First-principles data

Sb2SeS2, 2D sheet by r2SCAN → harmonic mean of the directional hole effective masses 0.786 mₑ
BaMg(SeO4)2 [R-3, no. 148] by r2SCAN → electron Fröhlich coupling constant 3.22, conduction-band polaron binding energy 140 meV, electron polaron effective mass 1.1 mₑ, hole polaron coupling constant (Froehlich alpha) 9.29, effective longitudinal optical phonon frequency 41 meV